| Crystal | Space group | Functional | Result |
|---|---|---|---|
| Nb2CrPt9 | P4/mmm | r2SCAN | magnetic moment at the Nb site 0.14 Bohr magnetons; magnetic moment at the Cr site 3.57 Bohr magnetons |
| Rb2ScUSe4 | P2/m | r²SCAN+rVV10 | magnetic moment at the Sc site 0.09 Bohr magnetons; magnetic moment at the U site 2.60 Bohr magnetons |
| Y4GaSnO | Cmcm | r2SCAN | magnetic moment at the Ga site -0.04 Bohr magnetons |
| AlCrUO6 | P-31c | r²SCAN+U | magnetic moment at the Cr site 2.37 Bohr magnetons; magnetic moment at the U site 0.16 Bohr magnetons |
| Cs4Y3NpSe8 | R-3m | r²SCAN+rVV10 | magnetic moment at the Np site 3.73 Bohr magnetons |
| Na2SrMnBr6 | R3 | r²SCAN+U+rVV10 | magnetic moment at the Mn site 4.58 Bohr magnetons |
| Rb5Hg3F12 | P-62m | r2SCAN | magnetic moment at the Hg site 0.11 Bohr magnetons |
| U2PtC2 | I4/mmm | r2SCAN | magnetic moment at the U site 1.32 Bohr magnetons; magnetic moment at the Pt site -0.09 Bohr magnetons; magnetic moment at the C site -0.13 Bohr magnetons |